Calculated properties

[BEEF-vdW] ZnGaSnAs₃ in Imm2: unit cell volume (12 atoms) = 312.9 Å³, volume per atom = 26.07 Å³
[PET-MAD-S 1.6 (machine-learned potential)] Cs₃NbO₂S₂ in Imm2 (remark: doubtful: it relaxed to a cell whose proportions differ from the given one's by over 8%): unit cell volume (16 atoms) = 537.8 Å³, volume per atom = 33.62 Å³
[r2SCAN] CrFe5Ni6 in C2/m: unit-cell volume = 271.0 Å³, number of formula units Z = 2, volume per atom = 11.29 Å³
[MS0] LaCuOS in Cmme: volume of the conventional unit cell (Z = 4) = 292.0 Å³
[r2SCAN] Th₆MnHg₂ in P6̄2m: unit cell volume (Z = 1) = 253.0 Å³
[r2SCAN+rVV10] Mg₃TeS₂ in Cmc2₁: conventional cell volume = 615.1 Å³, number of atoms in the cell = 24, volume per atom = 25.63 Å³
[PET-OMat-S+D3(BJ) (machine-learned potential)] RbTaSe₂ in P6̄m2: unit cell volume = 92.24 Å³, number of formula units Z = 1
[rev-vdW-DF2] PN₂Cl₅ in P1: unit cell volume = 213.6 Å³, number of formula units Z = 1
[LAK] wurtzite BAs: conventional cell volume (4 atoms) = 56.30 Å³, volume per atom = 14.07 Å³
[PET-OMat-S (machine-learned potential)] Zr₃CN in R3̄: unit cell volume (hexagonal axes) = 449.3 Å³, number of formula units Z = 6, volume per atom = 14.98 Å³
[r2SCAN+rVV10] O3-LiCrO₂: unit cell volume (hexagonal axes) = 103.0 Å³, number of atoms in the cell = 12
[PBEsol] beta-Ag2Te in P21/c: cell volume V = 261.8 Å³, number of formula units Z = 4